Simulation summary

- trigonal Cu2HfP2 (P-3m1): PET-MAD-S 1.6 (machine-learned potential) unit cell volume (5 atoms) 76.00 Å³
- CaGdAlO4 (I4mm): r²SCAN unit cell volume 159.0 Å³, number of formula units Z 2